Calculated properties

AMSET without the carriers' screening of phonons (r²SCAN's bands fitted to HSE06's, with spin-orbit coupling) gives InAlSb₂ [I4̄2d] (temperature: 600, bands: hse06, carriers: holes, doping: 19) a mobility of holes at 600 K by AMSET of 149 cm²/(V s), a mobility of holes at 600 K by AMSET along the second-best axis of 147 cm²/(V s), a share of polar phonons in the pure crystal's scattering of holes at 600 K of 85 %, a rate at which polar phonons scatter holes in the pure crystal at 600 K of 26.8 per ps, a mobility with 10¹⁹ holes per cm³ at 600 K by AMSET of 102 cm²/(V s) and a conductivity with 10¹⁹ holes per cm³ at 600 K by AMSET of 164 S/cm.